Computed values

H_i in Li2O2 (space group No. 189) was studied in r2SCAN with HSE06 band edges (remark: further charges may be stable), where its acceptor ionization energy (0/−) equals 1.55 eV and its (0/−) thermodynamic transition level below the conduction band edge equals 2.68 eV. Al on Si's site next to a vacancy of Si in 4H-SiC (space group P63mc) was studied in HSE06 (remark: Al_Si–v_Si(-1) can rearrange into a lower defect; Al_Si–v_Si can rearrange into a lower defect), where its (−/2−) thermodynamic transition level above the valence band edge equals 1.70 eV and its (−/2−) thermodynamic transition level below the conduction band edge equals 1.44 eV. Be_B in MgSn(BO3)2 (space group No. 148) was studied in HSE06, where its acceptor ionization energy (0/−) equals 1.28 eV and its (0/−) thermodynamic transition level below the conduction band edge equals 4.56 eV. Within DD-RSH-CAM, N_Ge in antifluorite Ca2Ge is found to have a (+/0) thermodynamic transition level above the valence band edge of 1.08 eV and a donor ionization energy (+/0) of 0.02 eV. The (Al_Si–Al_Si) defect complex in zircon (ZrSiO4) was studied in HSE06 (remark: Al_Si–Al_Si(+2) can rearrange into a lower defect; the host may rearrange around Al_Si–Al_Si(+2); the host may rearrange around Al_Si–Al_Si(+1)), where its (2+/+) thermodynamic transition level above the valence band edge equals 0.02 eV and its (2+/+) thermodynamic transition level below the conduction band edge equals 6.43 eV. Within r2SCAN+rVV10 with HSE06 band edges, C_As in Ba13Sn8Si6As22 (space group No. 121) (on the 8g position, fractional coordinates 0.19, 0, 0.5) (remark: further charges may be stable) is found to have an acceptor ionization energy (0/−) of 0.07 eV and a (0/−) thermodynamic transition level below the conduction band edge of 1.11 eV. Within r2SCAN+rVV10 with HSE06 band edges, K_Ba in Ba2MgAs2 (space group No. 36) (position 4a, x/a = 0, y/b = 0.2, z/c = 0.33) is found to have an acceptor ionization energy (0/−) of 0.03 eV and a (0/−) thermodynamic transition level below the conduction band edge of 1.43 eV. Zn_Rh in ZnRhF5 (space group No. 15) was studied in r2SCAN with HSE06 band edges (remark: further charges may be stable), where its acceptor ionization energy (0/−) equals 1.11 eV and its (0/−) thermodynamic transition level below the conduction band edge equals 2.12 eV. Sb_Te in beta-TeO3 was studied in r2SCAN with HSE06 band edges (remark: further charges may be stable), where its acceptor ionization energy (0/−) equals 1.03 eV and its (0/−) thermodynamic transition level below the conduction band edge equals 1.90 eV. Within r2SCAN, Ni_Al in melt-quenched amorphous O62.5Al25Hf12.5 (arithmetic mean over sites) (remark: the same calculation in HSE06 failed its lab check; a learned potential made the glass) is found to have a (+/0) thermodynamic transition level above the valence band edge of 0.47 eV, an acceptor ionization energy (0/−) of 1.53 eV and a (−/2−) thermodynamic transition level above the valence band edge of 3.96 eV. Within HSE06, V_Cu in AgCu2SbS4 (space group No. 121) is found to have an acceptor ionization energy (0/−) of 0.02 eV and a (0/−) thermodynamic transition level below the conduction band edge of 0.69 eV. Within DD-RSH-CAM, N_O in Ba8Al10O5(BO3)12 (space group No. 2) (crystallographic site 2i, (x, y, z) = (0.2, 0.85, 0.33)) is found to have an acceptor ionization energy (0/−) of 4.63 eV and a (0/−) thermodynamic transition level below the conduction band edge of 4.01 eV. Within HSE06, the (S_N–H_i) defect complex in GaN is found to have a (2+/0) thermodynamic transition level above the valence band edge of 2.18 eV and a (2+/0) thermodynamic transition level below the conduction band edge of 1.02 eV. F_Te in LaYTe3 (space group No. 63) (on the 8f position with (x, y, z) = (0, 0.35, 0.56)) was studied in HSE06, where its (+/0) thermodynamic transition level above the valence band edge equals 0.55 eV and its donor ionization energy (+/0) equals 0.02 eV. Li on Sr's site in SrAs2O6 (space group P-31m) was studied in DD-RSH-CAM, where its (+/0) thermodynamic transition level above the valence band edge equals 2.65 eV, its donor ionization energy (+/0) equals 4.95 eV, its acceptor ionization energy (0/−) equals 2.79 eV and its (0/−) thermodynamic transition level below the conduction band edge equals 4.82 eV. Within r2SCAN+rVV10 with HSE06 band edges, V_Ba in BaPdS2 (space group No. 63) is found to have a (0/2−) thermodynamic transition level above the valence band edge of 0.54 eV and a (0/2−) thermodynamic transition level below the conduction band edge of 0.66 eV. Within HSE06, C on As's site in ZnGaAsS (space group R3m) is found to have an acceptor ionization energy (0/−) of 0.04 eV and a (0/−) thermodynamic transition level below the conduction band edge of 1.87 eV. A Nd substitutional on Cu in BaCu₂GeS₄ (space group P3₁21, No. 152) was studied in r2SCAN with HSE06 band edges (remark: further charges may be stable; 4f levels left out), where its (2+/0) thermodynamic transition level above the valence band edge equals 1.26 eV, its (2+/0) thermodynamic transition level below the conduction band edge equals 1.12 eV, its (0/2−) thermodynamic transition level above the valence band edge equals 2.02 eV and its (0/2−) thermodynamic transition level below the conduction band edge equals 0.36 eV. V_As in CuPt-ordered GaAs0.5P0.5 was studied in r2SCAN with HSE06 band edges (remark: further charges may be stable), where its (2−/3−) thermodynamic transition level above the valence band edge equals 1.75 eV and its (2−/3−) thermodynamic transition level below the conduction band edge equals 0.11 eV. Within HSE06, the (Ca_Al–Sc_Al) defect complex in AlN is found to have a (+/0) thermodynamic transition level above the valence band edge of 0.47 eV, a donor ionization energy (+/0) of 5.13 eV, an acceptor ionization energy (0/−) of 1.01 eV and a (0/−) thermodynamic transition level below the conduction band edge of 4.59 eV. Within r2SCAN+rVV10 with HSE06 band edges, V_Mg in Cu2MgSnTe4 (space group No. 121) (remark: further charges may be stable) is found to have an acceptor ionization energy (0/−) of 0.06 eV, a (0/−) thermodynamic transition level below the conduction band edge of 0.88 eV, a (−/2−) thermodynamic transition level above the valence band edge of 0.22 eV and a (−/2−) thermodynamic transition level below the conduction band edge of 0.71 eV. Within HSE06, Mg_In in CdIn4As4S (space group No. 160) (position 3a, x/a = 0, y/b = 0, z/c = 0.4) is found to have an acceptor ionization energy (0/−) of 0.04 eV and a (0/−) thermodynamic transition level below the conduction band edge of 0.44 eV. V_S in ordered CdTe0.25Se0.5S0.25 (space group No. 121) was studied in r2SCAN+rVV10 with HSE06 band edges, where its (2+/0) thermodynamic transition level above the valence band edge equals 0.73 eV and its (2+/0) thermodynamic transition level below the conduction band edge equals 0.82 eV. Within HSE06, Dy_Zn in ZnAs2O4 (space group No. 14) (remark: 4f levels left out) is found to have a (+/0) thermodynamic transition level above the valence band edge of 3.68 eV, a donor ionization energy (+/0) of 1.17 eV, an acceptor ionization energy (0/−) of 3.75 eV and a (0/−) thermodynamic transition level below the conduction band edge of 1.09 eV.